With r2SCAN+rVV10, we obtain for InSbS (No. 12) a mean phonon frequency ⟨ω⟩ for In atoms of 116 cm^-1, a mean phonon frequency ⟨ω⟩ for Sb atoms of 111 cm^-1 and a mean phonon frequency ⟨ω⟩ for S atoms of 227 cm^-1.
Calculations on AgCuSb2Se4 (No. 5) with r2SCAN+rVV10 yield a mean vibrational frequency of 112 cm^-1, an equivalent Debye temperature for the first phonon frequency moment of 214 K, a largest frequency gap in the phonon band structure of 0 cm^-1, a zero-point energy correction of 20.8 meV atom⁻¹ and a cV(298 K) of 0.265 kJ/(kg K).